DFT results

crystal	space group	theory	result
ReCoCu$_2$AuGe	Pmma	DFT (r2SCAN)	unit-cell volume (Z = 12) 987.1 Å³
Cs$_2$NbCl$_4$I$_2$	I4/mmm	DFT-PBEsol	cell volume 608.0 Å³; number of atoms in the cell 18; volume per atom 33.78 Å³
Cs$_2$MgTiTe$_4$	Fddd	r²SCAN+rVV10	cell volume (64 atoms) 2637 Å³
Au$_{12}$Zn$_3$In	P4/mmm	DFT (r2SCAN)	conventional cell volume 273.8 Å³; number of atoms in the cell 16; volume per atom 17.11 Å³